DFT results

1. WTl2F6 (space group #164): PBEsol elastic stiffness coefficient c33 30.91 GPa, elastic stiffness coefficient c44 9.83 GPa, ν (Hill average) 0.422, longitudinal wave velocity of the polycrystalline aggregate 2.082 km s⁻¹, polycrystalline shear wave velocity 0.765 km s⁻¹, θD from the mean sound velocity 101.4 K
2. Cu2Pd7 (space group #162): PBEsol elastic stiffness coefficient c33 311.8 GPa, elastic stiffness coefficient c44 50.95 GPa, ν (Hill average) 0.361